Formula & Symmetry & Functional & Result \\
\hline
NbVMn & Amm2 & r²SCAN & shear modulus G 78.9 GPa; Young's modulus of elasticity 202 GPa; Poisson's ratio σ 0.28; density 7.54 g/cm3; bulk modulus of elasticity 151 GPa; A^U 0.05 \\
AuLa4Pt & P21/m & r²SCAN & shear modulus G 16.7 GPa; Young's modulus of elasticity 43.8 GPa; Poisson's ratio σ 0.31; density 8.31 g/cm3; bulk modulus of elasticity 37.2 GPa; A^U 1.4 \\
spinel MgO4Rh2 & - & r²SCAN & shear modulus G 58 GPa; Young's modulus of elasticity 157 GPa \\
Hf3ZrN4 & P63/mmc & r²SCAN & shear modulus G 173 GPa; Young's modulus of elasticity 429 GPa \\
HfIn2Rh2Ru & P4mm & GGA-PBEsol & shear modulus G 64 GPa; Young's modulus of elasticity 173 GPa \\
C6FeN6Pb2 & P-3 & r²SCAN+rVV10 & shear modulus G 16.7 GPa; Young's modulus of elasticity 41.4 GPa; Poisson's ratio σ 0.24; density 4.50 g/cm3; bulk modulus of elasticity 20.4 GPa; A^U 4.5 \\
Bi25O38 & P1 & r²SCAN & shear modulus G 28.3 GPa; Young's modulus of elasticity 68.8 GPa; Poisson's ratio σ 0.22; density 8.81 g/cm3; bulk modulus of elasticity 40.3 GPa; A^U 0.36 \\
Ba2Nb2O7 & Cmc21 & GGA-PBEsol & shear modulus G 55 GPa; Young's modulus of elasticity 135 GPa \\